Calculated properties

r²SCAN predicts that orthorhombic RuBa2N3 (No. 64) has an avg. Bader vol. (Ba) of 25.3 Å3, an avg. Bader vol. (Ru) of 13.9 Å3 and an avg. Bader vol. (N) of 16.4 Å3. r²SCAN gives orthorhombic Ga2Mg3La (No. 71) an avg. Bader vol. (La) of 25.6 Å3, an avg. Bader vol. (Mg) of 9.4 Å3 and an avg. Bader vol. (Ga) of 42.4 Å3. r²SCAN+rVV10 predicts that orthorhombic C18H12ClCu2N4O2 (No. 40) has an avg. Bader vol. (Cu) of 13.8 Å3, an avg. Bader vol. (C) of 9.7 Å3, an avg. Bader vol. (O) of 15.9 Å3, an avg. Bader vol. (N) of 12.4 Å3, an avg. Bader vol. (H) of 5.9 Å3 and an avg. Bader vol. (Cl) of 34.5 Å3. r²SCAN predicts that orthorhombic Rh6MoMg5 (No. 71) has an avg. Bader vol. (Mg) of 5.1 Å3, an avg. Bader vol. (Mo) of 13.8 Å3 and an avg. Bader vol. (Rh) of 22.9 Å3. r²SCAN gives monoclinic OsK3Rb2O6 (No. 12) an avg. Bader vol. (Rb) of 24.2 Å3, an avg. Bader vol. (K) of 20.3 Å3, an avg. Bader vol. (Os) of 9.8 Å3 and an avg. Bader vol. (O) of 15.7 Å3. r²SCAN gives tetragonal SnNbHf2 (No. 123) an avg. Bader vol. (Hf) of 17.2 Å3, an avg. Bader vol. (Nb) of 21.3 Å3 and an avg. Bader vol. (Sn) of 25.9 Å3. r²SCAN predicts that orthorhombic Ga2CuIr (No. 67) has an avg. Bader vol. (Ir) of 19.3 Å3, an avg. Bader vol. (Cu) of 12.0 Å3 and an avg. Bader vol. (Ga) of 11.5 Å3. r²SCAN predicts that Fe2Ni5Pt5 (C2/m) has an avg. Bader vol. (Fe) of 9.8 Å3, an avg. Bader vol. (Ni) of 10.5 Å3 and an avg. Bader vol. (Pt) of 16.8 Å3. r²SCAN gives CsLuF4 (Cmcm) an avg. Bader vol. (Cs) of 36.6 Å3, an avg. Bader vol. (Lu) of 11.9 Å3 and an avg. Bader vol. (F) of 17.9 Å3. r²SCAN gives UCoGe (P63/mmc) an avg. Bader vol. (U) of 20.1 Å3, an avg. Bader vol. (Co) of 14.9 Å3 and an avg. Bader vol. (Ge) of 19.0 Å3. r²SCAN predicts that BaNiAs2 (Fmm2) has an avg. Bader vol. (Ba) of 27.0 Å3, an avg. Bader vol. (Ni) of 13.6 Å3 and an avg. Bader vol. (As) of 27.1 Å3. r²SCAN predicts that rhombohedral CuIrRhBa (No. 160) has an avg. Bader vol. (Ba) of 28.2 Å3, an avg. Bader vol. (Rh) of 20.6 Å3, an avg. Bader vol. (Ir) of 26.2 Å3 and an avg. Bader vol. (Cu) of 15.7 Å3. r²SCAN predicts that tetragonal Ni5Co (No. 123) has an avg. Bader vol. (Co) of 10.4 Å3 and an avg. Bader vol. (Ni) of 10.6 Å3. r²SCAN predicts that Ni2Ge (Pnma) has an avg. Bader vol. (Ni) of 11.0 Å3 and an avg. Bader vol. (Ge) of 12.7 Å3. r²SCAN gives monoclinic AlLi4KO4 (No. 14) an avg. Bader vol. (K) of 19.3 Å3, an avg. Bader vol. (Li) of 3.0 Å3, an avg. Bader vol. (Al) of 3.5 Å3 and an avg. Bader vol. (O) of 18.6 Å3. r²SCAN gives rhombohedral In2CuPd4Sr (No. 166) an avg. Bader vol. (Sr) of 19.9 Å3, an avg. Bader vol. (Pd) of 21.5 Å3, an avg. Bader vol. (Cu) of 12.1 Å3 and an avg. Bader vol. (In) of 18.7 Å3.